Simulation summary

Calculations on Li3AlMo2O14As2 [No. 2] with DFT-r2SCAN yield a phonon entropy at 50 K of 18 J/(mol K), a phonon entropy at 100 K of 84 J/(mol K), a phonon entropy at 200 K of 240 J/(mol K), a phonon entropy at 298 K of 381 J/(mol K), a phonon entropy at 600 K of 695 J/(mol K) and a phonon entropy at 1000 K of 957 J/(mol K).
With PBEsol+DMFT, we obtain for NbVMn2 intermetallic [No. 123] a Sommerfeld coefficient of 3.352 mJ/(mol K²).
Calculations on YPdSn intermetallic [No. 62] with DFT-r2SCAN yield a distance to the convex hull of 0.0 meV atom⁻¹, a cohesive energy of 4.82 eV atom⁻¹, an electronic density of states at the Fermi level N(E_F) of 0.43 per eV per atom, an unenhanced Sommerfeld coefficient γ of 3.06 mJ/(mol K²), a density of 7.88 g/cm3 and a DFT+SOC formation energy of -0.988 eV atom⁻¹.
Calculations on Al2Bi2Ag2S3Cl8 [No. 190] with r2SCAN+rVV10 yield an isochoric heat capacity C_V at T = 50 K of 170 J/(mol K), an isochoric heat capacity C_V at T = 100 K of 267 J/(mol K), an isochoric heat capacity C_V at T = 200 K of 354 J/(mol K), an isochoric heat capacity C_V at T = 298 K of 386 J/(mol K), an isochoric heat capacity C_V at T = 600 K of 413 J/(mol K) and an isochoric heat capacity C_V at T = 1000 K of 420 J/(mol K).
With PBEsol+DMFT, we obtain for Ti2Co7 [Fmmm] a Sommerfeld coefficient of 80.154 mJ/(mol K²).
Calculations on BaPd2Ga intermetallic [No. 166] (-1% isotropic strain within the (0001) plane) with PBEsol+DMFT yield a Sommerfeld coefficient of 4.624 mJ/(mol K²).
With PBEsol+DMFT, we obtain for Co3Rh [Pm-3m] a Sommerfeld coefficient of 56.60 mJ/(mol K²).
Calculations on the sodium manganese bromide NaMn3Br8 [No. 12] with r2SCAN+U+rVV10, quasi-harmonic to first order, at constant pressure, with the electrons' part, if any yield a C_P (r²SCAN+U, T = 300 K) of 301 J/(mol K).
Calculations on the lutetium iron silicide LuFe2Si2 [No. 139] with PBEsol+DMFT yield a Sommerfeld coefficient of 15.530 mJ/(mol K²).
With DFT-r2SCAN, we obtain for La7Pt16 [I-42m] a distance to the convex hull of 0.0 meV atom⁻¹, a cohesive energy of 6.30 eV atom⁻¹, an electronic density of states at the Fermi level N(E_F) of 0.62 per eV per atom, an unenhanced Sommerfeld coefficient γ of 33.8 mJ/(mol K²), a density of 14.31 g/cm3 and a DFT+SOC formation energy of -1.118 eV atom⁻¹.
Calculations on Ti2PtPdGa2 intermetallic [No. 187] with PBEsol+DMFT yield a Sommerfeld coefficient of 11.112 mJ/(mol K²).
Calculations on Zr3Ga7 intermetallic [No. 12] with DFT-r2SCAN yield a distance to the convex hull of 35 meV atom⁻¹, a cohesive energy of 4.25 eV atom⁻¹, an electronic density of states at the Fermi level N(E_F) of 0.39 per eV per atom, an unenhanced Sommerfeld coefficient γ of 9.2 mJ/(mol K²) and a density of 7.24 g/cm3.
Calculations on Sr3PtP4 [Immm] with DFT-r2SCAN yield a distance to the convex hull of 48 meV atom⁻¹, a cohesive energy of 4.19 eV atom⁻¹, an electronic density of states at the Fermi level N(E_F) of 0.18 per eV per atom, an unenhanced Sommerfeld coefficient γ of 3.28 mJ/(mol K²), a density of 4.95 g/cm3 and a DFT+SOC formation energy of -1.113 eV atom⁻¹.
With PBEsol+DMFT, we obtain for Ti4CoCu8Al3 [P4/mmm] a Sommerfeld coefficient of 59.70 mJ/(mol K²).
Calculations on NbVPd8 intermetallic [No. 65] with PBEsol+DMFT yield a Sommerfeld coefficient of 29.17 mJ/(mol K²).
With DFT-r2SCAN, we obtain for ordered Mg0.75Zn0.25S [No. 215] an isochoric heat capacity C_V at T = 50 K of 9.0 J/(mol K), an isochoric heat capacity C_V at T = 100 K of 22.2 J/(mol K), an isochoric heat capacity C_V at T = 200 K of 38.2 J/(mol K), an isochoric heat capacity C_V at T = 298 K of 44.0 J/(mol K), an isochoric heat capacity C_V at T = 600 K of 48.2 J/(mol K) and an isochoric heat capacity C_V at T = 1000 K of 49.2 J/(mol K).
With DFT-r2SCAN, we obtain for ordered Ta3W0.5Mo0.5 [No. 139] a distance to the convex hull of 19 meV atom⁻¹, a cohesive energy of 7.74 eV atom⁻¹, an electronic density of states at the Fermi level N(E_F) of 1.06 per eV per atom, an unenhanced Sommerfeld coefficient γ of 10.00 mJ/(mol K²), a density of 16.3 g/cm3 and a DFT+SOC formation energy of -0.076 eV atom⁻¹.
With DFT-r2SCAN, we obtain for Mg7Rh2In2 intermetallic [No. 71] a distance to the convex hull of 57 meV atom⁻¹, a cohesive energy of 2.80 eV atom⁻¹, an electronic density of states at the Fermi level N(E_F) of 0.33 per eV per atom, an unenhanced Sommerfeld coefficient γ of 8.7 mJ/(mol K²) and a density of 4.64 g/cm3.
Calculations on the lanthanum cobalt gallium boride LaCo2Ga2B [No. 123] (+3.38% shear, axes [100] and [001]) with PBEsol+DMFT yield a Sommerfeld coefficient of 31.854 mJ/(mol K²).
Calculations on Zn-doped AuAl2 (Zn on 3/14 Al sites) with DFT-r2SCAN yield a relative volume change upon formation from the pure elements of 11.5 %, a formation energy of -0.409 eV/atom and an energy relative to competing phases of 0.012 eV/atom.
With PBEsol+DMFT, we obtain for Pd2AgGa intermetallic [No. 139] a Sommerfeld coefficient of 2.404 mJ/(mol K²).
Calculations on the sodium bismuth indium sulfide Na4BiIn3S8 [No. 166] with DFT-r2SCAN yield an isochoric heat capacity C_V at T = 50 K of 110 J/(mol K), an isochoric heat capacity C_V at T = 100 K of 248 J/(mol K), an isochoric heat capacity C_V at T = 200 K of 349 J/(mol K), an isochoric heat capacity C_V at T = 298 K of 374 J/(mol K), an isochoric heat capacity C_V at T = 600 K of 392 J/(mol K) and an isochoric heat capacity C_V at T = 1000 K of 397 J/(mol K).
Calculations on KScCu2P2 [P-3m1] with DFT-r2SCAN yield a distance to the convex hull of 0.0 meV atom⁻¹, a cohesive energy of 4.04 eV atom⁻¹, an electronic density of states at the Fermi level N(E_F) of 0.19 per eV per atom, an unenhanced Sommerfeld coefficient γ of 2.70 mJ/(mol K²) and a density of 4.02 g/cm3.
With DFT-r2SCAN, we obtain for TiIr5 intermetallic [No. 65] a distance to the convex hull of 40 meV atom⁻¹, a cohesive energy of 7.21 eV atom⁻¹, an electronic density of states at the Fermi level N(E_F) of 0.79 per eV per atom, an unenhanced Sommerfeld coefficient γ of 11.16 mJ/(mol K²), a density of 19.56 g/cm3 and a DFT+SOC formation energy of -0.493 eV atom⁻¹.
With DFT-r2SCAN, we obtain for Ti3NbGa2 intermetallic [No. 123] a distance to the convex hull of 111 meV atom⁻¹, a cohesive energy of 4.72 eV atom⁻¹, an electronic density of states at the Fermi level N(E_F) of 0.74 per eV per atom, an unenhanced Sommerfeld coefficient γ of 10.50 mJ/(mol K²) and a density of 6.37 g/cm3.
With r2SCAN+U, we obtain for CdCo(AsO4)(OH) [Pnma] a phonon entropy at 50 K of 19.8 J/(mol K), a phonon entropy at 100 K of 56.7 J/(mol K), a phonon entropy at 200 K of 125.1 J/(mol K), a phonon entropy at 298 K of 181.8 J/(mol K), a phonon entropy at 600 K of 306.9 J/(mol K) and a phonon entropy at 1000 K of 410.4 J/(mol K).
In experiments on Ta0.60W0.40 (alloy, A2 (bcc), Im-3m), the Sommerfeld coefficient is 3.08 mJ/(mol K²) (low-temperature calorimetry). With DFT-r2SCAN, we obtain for Ta3W2 intermetallic [No. 139] a distance to the convex hull of 5 meV atom⁻¹, a cohesive energy of 8.05 eV atom⁻¹, an electronic density of states at the Fermi level N(E_F) of 0.86 per eV per atom, an unenhanced Sommerfeld coefficient γ of 10.10 mJ/(mol K²), a density of 17.73 g/cm3 and a DFT+SOC formation energy of -0.082 eV atom⁻¹.
With DFT-r2SCAN, we obtain for Sr2Pd6BP [R-3m] a distance to the convex hull of 42 meV atom⁻¹, a cohesive energy of 4.45 eV atom⁻¹, an electronic density of states at the Fermi level N(E_F) of 0.47 per eV per atom, an unenhanced Sommerfeld coefficient γ of 11.0 mJ/(mol K²) and a density of 7.91 g/cm3.
Experiment gives Al2La (Fd-3m) a heat capacity of 73.71 J/(mol K) (298 K). Calculations on cubic Laves phase Al2La [No. 227] with r2SCAN, quasi-harmonic to first order, at constant pressure, with the electrons' part, if any yield a heat capacity at constant pressure at 300 K (r2SCAN) of 72.3 J/(mol K).
With DFT-r2SCAN, we obtain for La6ScIn intermetallic [No. 123] a distance to the convex hull of 40 meV atom⁻¹, a cohesive energy of 3.91 eV atom⁻¹, an electronic density of states at the Fermi level N(E_F) of 1.11 per eV per atom, an unenhanced Sommerfeld coefficient γ of 20.88 mJ/(mol K²) and a density of 6.10 g/cm3.
Calculations on Co3TeO8 [No. 186] with r2SCAN+U yield an isochoric heat capacity C_V at T = 50 K of 13 J/(mol K), an isochoric heat capacity C_V at T = 100 K of 52 J/(mol K), an isochoric heat capacity C_V at T = 200 K of 142 J/(mol K), an isochoric heat capacity C_V at T = 298 K of 203 J/(mol K), an isochoric heat capacity C_V at T = 600 K of 269 J/(mol K) and an isochoric heat capacity C_V at T = 1000 K of 288 J/(mol K).
Calculations on the titanium selenide TiSe [No. 67] with PBEsol+DMFT yield a Sommerfeld coefficient of 3.274 mJ/(mol K²).